Computed values

MnFeN2 in #122 by r2SCAN -> unscreened plasma energy of the conduction electrons 1.88 eV, lowest volume plasmon energy Ep 9.93 eV, solar absorptance of an opaque sample 54 %, daylight transmission at 10 nm thickness 32 %, hyperbolic bandwidth 0.00 eV, average interband dielectric loss factor ε″ over the 800–2500 nm band 23
LaZnIn2 in Cmcm by r2SCAN -> unscreened plasma energy of the conduction electrons 2.46 eV, lowest unscreened intraband plasma energy over electric-field directions 2.17 eV, lowest volume plasmon energy Ep 11.90 eV, solar absorptance of an opaque sample 39 %, daylight transmission at 10 nm thickness 16 %, hyperbolic bandwidth 0.00 eV
ScZn2Ga in #123 by r2SCAN -> unscreened plasma energy of the conduction electrons 6.34 eV, lowest unscreened intraband plasma energy over electric-field directions 6.27 eV, lowest volume plasmon energy Ep 13.87 eV, solar absorptance of an opaque sample 37 %, daylight transmission at 10 nm thickness 22 %, hyperbolic bandwidth 0.00 eV
LaYGa2 in #123 by r2SCAN -> unscreened plasma energy of the conduction electrons 3.87 eV, lowest unscreened intraband plasma energy over electric-field directions 3.04 eV, lowest volume plasmon energy Ep 13.03 eV, −ε1/ε2 at 633 nm 0.12, solar absorptance of an opaque sample 38 %, daylight transmission at 10 nm thickness 17 %
La4AsSe3 in #221 by r²SCAN+rVV10 -> unscreened plasma energy of the conduction electrons 4.64 eV, lowest volume plasmon energy Ep 1.76 eV, width of the transparent window on the high-energy side of the plasmon 0.00 eV, solar absorptance of an opaque sample 52 %, daylight transmission at 10 nm thickness 68 %, average interband dielectric loss factor ε″ over the 800–2500 nm band 2.0
MgPdZn11 in #12 by r2SCAN -> unscreened plasma energy of the conduction electrons 6.25 eV, lowest unscreened intraband plasma energy over electric-field directions 5.60 eV, lowest volume plasmon energy Ep 12.10 eV, −ε1/ε2 at 633 nm 0.90, solar absorptance of an opaque sample 22 %, daylight transmission at 10 nm thickness 15 %
Sr2NiPt3Ga4 in #115 by r2SCAN -> unscreened plasma energy of the conduction electrons 4.41 eV, lowest unscreened intraband plasma energy over electric-field directions 3.11 eV, lowest volume plasmon energy Ep 13.00 eV, −ε1/ε2 at 633 nm 0.66, solar absorptance of an opaque sample 33 %, daylight transmission at 10 nm thickness 32 %
CaIrSn in #189 by r2SCAN -> unscreened plasma energy of the conduction electrons 3.07 eV, lowest unscreened intraband plasma energy over electric-field directions 2.36 eV, lowest volume plasmon energy Ep 13.65 eV, −ε1/ε2 at 633 nm 0.19, solar absorptance of an opaque sample 41 %, daylight transmission at 10 nm thickness 25 %